Formula; Space group; Method; Result
HfV5N6; P-6m2; PET-OMat-S (machine-learned potential); "conventional cell volume 109.2 Å³; number of atoms in the cell 12"
YCuMnGe2; I-4m2; N12; "conventional cell volume (Z = 2) 162.9 Å³; volume per atom 16.29 Å³"
Fe3CuPtNi7; Pmmm; HSE06 hybrid DFT; "conventional cell volume (12 atoms) 141.7 Å³; volume per atom 11.81 Å³"
Sr2EuFeO5; Fmmm; r2SCAN+U; "conventional cell volume 1023 Å³; number of atoms in the cell 72"